| compound | space group | theory | r2SCAN high-frequency relative permittivity | measured |
|---|---|---|---|---|
| Cd2GeSiP4 | I-4 | DFT-r2SCAN | 10.20 | - |
| chalcopyrite AgGaSe2 | I-42d, #122 | DFT-r2SCAN | 7.76 | electronic permittivity 6.8 (chalcopyrite) |
| stannite CuZn2InSe4 | - | DFT-r2SCAN | 7.78 | - |
| monoclinic Pb2WO5 | C2/m, #12 | DFT-r2SCAN | 4.33 | - |
| cubic ordered Cd0.75Zn0.25S | P-43m, #215 | DFT-r2SCAN | 5.51 | - |
| HgCd3S4 | I-42m | DFT-r2SCAN | 6.23 | - |
| SbSiAs4Te3 | P-3 | DFT-r2SCAN | 10.93 | - |
| tetragonal Cu2BeSnTe4 | I-4, #82 | DFT-r2SCAN | 13.18 | - |